First-principles data

We ran r2SCAN with spin–orbit coupling on Cd2I3Br [Pmm2] and found that its bandgap (r2SCAN, SOC included) is 2.24 eV.
We ran r2SCAN with spin–orbit coupling on beta-potassium ditelluride and found that its bandgap (r2SCAN, SOC included) is 0.73 eV.